DFT results

Task: estimate the HISS+SOC result for ordered MgS0.8Te0.2 (space group No. 160).
Answer: electron band mass 0.27 m0

Q: What does r2SCAN give for LiYSiO4 (space group P21/c)?
A: The electron band mass is 0.64 m0.

Task: estimate the r2SCAN result for ordered Ba0.5Sr0.5Al2O4 (space group No. 44).
Answer: electron band mass 0.43 m0

Task: estimate the mTASK result for Be2CdHgSe4 (space group I-42m).
Answer: electron band mass 0.21 m0

Q: What does r2SCAN give for GaKAsH (space group No. 156)?
A: The electron band mass is 0.11 m0.

Q: What does r2SCAN+U give for Mo6Fe6LaSr11O36 (space group No. 1)?
A: The electron band mass is 2.00 m0.

Q: What does r2SCAN give for FeON (space group I4/mmm)?
A: The electron band mass is 3.90 m0.

Q: What does PBEsol+U+D3(BJ) give for BiCd2SbO6 (space group No. 148) (remark: doubtful)?
A: The electron band mass is 0.79 m0.

Task: estimate the r2SCAN result for Al5As2Sb3 (space group Imm2).
Answer: electron band mass 0.35 m0

Task: estimate the r2SCAN+rVV10 result for PdNpCl6 (space group C2/m).
Answer: electron band mass 3.40 m0

Q: What does r2SCAN+rVV10 give for SrCa2As2 (space group P-3m1)?
A: The electron band mass is 0.78 m0.

Q: What does r2SCAN give for IrKCs2F6 (space group No. 225)?
A: The electron band mass is 2.70 m0.